DFT results

DFT (r2SCAN) run on EuB3O6 in C2/c, no. 15 finished: magnetic moment = 6.0 μB per formula unit
DFT-LDA run on HfTiAu2 in C2/m, no. 12 (remark: another spin order may be lower) finished: magnetic moment = 1.01 μB per formula unit
DFT (r2SCAN) run on CoAg3Cu2 in C2/m, no. 12 (remark: another spin order may be lower) finished: magnetic moment = 1.93 μB per formula unit
DFT (r2SCAN) run on ZrRuTe2 in Pmna finished: magnetic moment = 0.00 μB per formula unit
r2SCAN+D4 run on YTiCl7 in R3 finished: magnetic moment = 0.00 μB per formula unit
rev-vdW-DF2 run on PbSe in Cmcm finished: magnetic moment = 0.00 μB per formula unit
DFT-LDA run on PdCo in R-3m, no. 166 finished: magnetic moment = 2.14 μB per formula unit
DFT (r2SCAN) run on Ca5Pt2 in C2/c, no. 15 finished: magnetic moment = 0.00 μB per formula unit
DFT (r2SCAN) run on Ca3Bi4O12 in Im-3m, no. 229 finished: magnetic moment = 0.00 μB per formula unit
DFT (r2SCAN) run on InCl in Cmcm, no. 63 finished: magnetic moment = 0.00 μB per formula unit
DFT (r2SCAN) run on Na2PdS2 in Cmc21, no. 36 finished: magnetic moment = 0.00 μB per formula unit
DFT (r2SCAN) run on ScCu4P2 in P42/mnm, no. 136 finished: magnetic moment = 0.00 μB per formula unit
HSEsol run on D019 WCo3 in P63/mmc (remark: other calculations of this phase find no net moment) finished: magnetic moment = 2.48 μB per formula unit
DFT (r2SCAN) run on Co5Ni in P-62m, no. 189 finished: magnetic moment = 9.48 μB per formula unit
r2SCAN+U run on K2NpSnCl8 in P2/m, no. 10 finished: magnetic moment = 3.0 μB per formula unit
DFT (r2SCAN) run on Zr4Co2In5 in P2/m, no. 10 finished: magnetic moment = 0.00 μB per formula unit
hybrid DFT (HSE06) run on Cs2Sn5Si3B16N16F24 in P1, no. 1 finished: magnetic moment = 0.00 μB per formula unit
DFT (r2SCAN) run on Ru5Al2 in R-3m, no. 166 (remark: another spin order may be lower) finished: magnetic moment = 2.18 μB per formula unit
r2SCAN+rVV10 run on Rb4LiCe3Te8 in R-3m, no. 166 finished: magnetic moment = 0.00 μB per formula unit
DFT (r2SCAN) run on NaNb3O8 in P21/c, no. 14 finished: magnetic moment = 0.00 μB per formula unit
DFT (r2SCAN) run on Cs3BiF6 in Fm-3m, no. 225 finished: magnetic moment = 0.00 μB per formula unit
DFT-LDA run on YTiH6 in Fm-3m, no. 225 (remark: another spin order may be lower) finished: magnetic moment = 0.92 μB per formula unit
DFT (r2SCAN) run on CaY6Co7C7 in P42/mmc, no. 131 finished: magnetic moment = 0.00 μB per formula unit
HSEsol run on MgAs4 in P41212, no. 92 finished: magnetic moment = 0.00 μB per formula unit